DFT results

Pb2NbO2(SeO3)2Cl (space group P21) by r²SCAN (remark: signs depend on the cell's orientation) => electro-optic coefficient r41 -0.16 pm/V, electro-optic coefficient r52 -0.05 pm/V